crystal; space group; method; remark; result
copper(II) selenide; P4/nmm; PBE+D3(BJ); -; "conventional cell volume 72.34 Å³; number of atoms in the cell 4"
AuIr3Sn4; P63/mmc; DFT (r2SCAN); -; "conventional cell volume (16 atoms) 323.4 Å³; volume per atom 20.21 Å³"
Mg14NiY; Amm2; DFT (r2SCAN); -; conventional cell volume (32 atoms) 711.0 Å³
Na2Tl3OsO6; C2/m; DFT (r2SCAN); -; "conventional cell volume 364.3 Å³; number of atoms in the cell 24"
ILaTe; Pmmn; DFT (r2SCAN); -; conventional cell volume (Z = 2) 273.1 Å³
PtTi5; Cmmm; EAM (force field); -; conventional cell volume (Z = 2) 208.1 Å³
Ag2HgGeSeS3; Pc; DFT (r2SCAN); -; "conventional cell volume 382.6 Å³; number of atoms in the cell 16; volume per atom 23.91 Å³"
Cu4S3Se5Si2Zn2; P1; CHGNet 0.3.0 (machine-learned potential); -; "conventional cell volume 328.3 Å³; number of formula units Z 1; volume per atom 20.52 Å³"
palladium monogermanide; Pmma; PET-OMat-S (machine-learned potential); doubtful: it relaxed to a cell whose proportions differ from the given one's by over 8%; "conventional cell volume 72.00 Å³; number of atoms in the cell 4"
AlB2In3N6; P31m; PET-OMAD-S (machine-learned potential); -; conventional cell volume (12 atoms) 133.8 Å³
ordered Zr0.75Ti0.25O2; P4/mmm; rigid-ion Morse (force field); -; conventional cell volume (12 atoms) 129.5 Å³
ditantalum boride; I4/mcm; DFT (LDA); -; conventional cell volume (12 atoms) 158.1 Å³
Ag6AlCd; P4/mmm; DFT (PBEsol); -; conventional cell volume (8 atoms) 134.3 Å³
CaY2Pt3; P4/mmm; N12; -; "conventional cell volume 124.4 Å³; number of atoms in the cell 6"
La2Rh2Sb; Immm; DFT (r2SCAN); -; conventional cell volume (10 atoms) 233.0 Å³
Al14GeTa2Zn3; R-3m; DFT (r2SCAN); -; "conventional cell volume (hexagonal axes, 60 atoms) 951.6 Å³; volume per atom 15.86 Å³"
Al5CuTa2; P4/mmm; PET-MAD-S 1.6 (machine-learned potential); -; "conventional cell volume 122.0 Å³; number of formula units Z 1"
Ba2Co2O5; Cc; r²SCAN+U; -; "conventional cell volume 563.8 Å³; number of formula units Z 4"
Ba2BiCaO6; R-3; DFT (r2SCAN); -; conventional cell volume (hexagonal axes, Z = 3) 485.1 Å³
cesium iodide; Fm-3m; PET-OMAD-S (machine-learned potential); -; "conventional cell volume 444.4 Å³; number of atoms in the cell 8; volume per atom 55.55 Å³"
Al2F9Ga; P-3m1; DFT (PBEsol); -; conventional cell volume (Z = 1) 147.7 Å³
wurtzite CdS; P63mc; PET-OMat-S+D3(BJ) (machine-learned potential); -; "conventional cell volume 100.9 Å³; number of atoms in the cell 4"
RhPdNi2Ge2; P4mm; SOGGA; -; "conventional cell volume (6 atoms) 77.20 Å³; volume per atom 12.87 Å³"
LiO2RbZn; P3m1; LAK; -; conventional cell volume (5 atoms) 69.20 Å³
Cd5MgS3Se3; P3m1; MACE-MPA-0 (machine-learned potential); -; "conventional cell volume (12 atoms) 332.5 Å³; volume per atom 27.71 Å³"
CoFePt2; R3m; DFT (PBEsol); -; "conventional cell volume (hexagonal axes, 12 atoms) 159.6 Å³; volume per atom 13.30 Å³"
AuSc2Si3; P-6m2; DFT (r2SCAN); doubtful: it relaxed to a cell whose proportions differ from the given one's by over 8%; "conventional cell volume 106.1 Å³; number of formula units Z 1; volume per atom 17.69 Å³"
CHf2S; R3m; DFT (LDA); -; "conventional cell volume (hexagonal axes) 170.0 Å³; number of formula units Z 3; volume per atom 14.17 Å³"
C3La2MoW; Cm; DFT (r2SCAN); -; conventional cell volume (Z = 2) 231.4 Å³
Mg2HgSeTe2; I-4m2; MACE-MPA-0 (machine-learned potential); -; "conventional cell volume 395.0 Å³; number of formula units Z 2; volume per atom 32.92 Å³"
rhenium trioxide; Pnna; DFT (PBE); -; conventional cell volume (Z = 4) 225.1 Å³
BaLa5LiMo2O18Tc3; P1; hybrid DFT (HSE06); -; conventional cell volume (30 atoms) 383.4 Å³